DFT results

Experimentally, AuSn (P63/mmc) has a resistivity of 11.1 μΩ cm (298 K). Experimentally, AuSn (nickel arsenide structure, P63/mmc) has a resistivity of 10 μΩ cm (298 K, approximate). Calculations on AuSn (space group Pnma) with r2SCAN meta-GGA yield a ρ_a(300 K) of 15 μΩ cm, an electrical resistivity along the b axis at 300 K of 16 μΩ cm and a resistivity parallel to c at 300 K of 15 μΩ cm.